Computed values

r²SCAN gives BaSrMgTeO6 (space group F-43m) a largest linear electro-optic coefficient of 1.09 pm/V, a largest product of the cubed refractive index and the Pockels coefficient of 7.47 pm/V, a maximum electro-optic figure of merit n³r/ε (ε along the field) of 0.44 pm/V and a refractive index (RI) of 1.898.

r²SCAN gives strontium lanthanum gallate (space group I4mm, tetragonal) a largest linear electro-optic coefficient of 3.20 pm/V, a largest product of the cubed refractive index and the Pockels coefficient of 28.7 pm/V and a maximum electro-optic figure of merit n³r/ε (ε along the field) of 1.38 pm/V.

r²SCAN predicts that Cu$_{3}$PSe$_{2}$S$_{2}$ (space group Pmn2$_{1}$, orthorhombic) has a largest linear electro-optic coefficient of 4.45 pm/V, a largest product of the cubed refractive index and the Pockels coefficient of 152 pm/V and a maximum electro-optic figure of merit n³r/ε (ε along the field) of 12.9 pm/V.

r²SCAN gives Ba$_{3}$SrZn$_{2}$W$_{2}$O$_{12}$ (space group R3m, rhombohedral) a largest linear electro-optic coefficient of 0.92 pm/V, a largest product of the cubed refractive index and the Pockels coefficient of 8.88 pm/V and a maximum electro-optic figure of merit n³r/ε (ε along the field) of 0.25 pm/V.

r²SCAN gives lithium bismuth oxide (Li$_{5}$BiO$_{5}$) (space group C2/m, monoclinic) a largest linear electro-optic coefficient of 0.00 pm/V, a largest product of the cubed refractive index and the Pockels coefficient of 0.00 pm/V and a maximum electro-optic figure of merit n³r/ε (ε along the field) of 0.00 pm/V.

r2SCAN and r2SCAN+rVV10 gives cadmium beryllium telluride (Cd$_{3}$BeTe$_{4}$) (space group P$\bar{4}$3m, cubic) a largest linear electro-optic coefficient of 4.52 pm/V, a largest product of the cubed refractive index and the Pockels coefficient of 91.3 pm/V, a maximum electro-optic figure of merit n³r/ε (ε along the field) of 8.91 pm/V and a refractive index (RI) of 2.723.